Computed values

Compound, Symmetry, Method, Remark, Total magnetic moment per formula unit [μB]
LiNi2(PO4)2, "Amm2, #38", DFT (r2SCAN), -, 3.68
Li4Ag2Mn2O7, C2, DFT (r2SCAN), another spin order may be lower, 8.00
NaMnF4, R-3, DFT (PBE), -, 4.00
cubic rubidium hexafluorogermanate, -, hybrid DFT (HSE06), -, 0.00
MnCr4GeSe8, "F-43m, #216", DFT (r2SCAN), -, 17.00
CrVTe4, "P21/m, #11", r2SCAN+rVV10, -, 0.00
MgNiAs, Pnma, DFT (r2SCAN), -, 0.00
pyrite-type CdS2, -, DFT (PBE), -, 0.00